Simulation summary

Cr3Si-type AlMo₃(111) surface / DFT (r2SCAN) / surface energy 3.31 J/m²
rhombohedral BaH₆O₆Sn₂ (space group R-3) / DFT (r2SCAN) / volume 14.0 Å³ per atom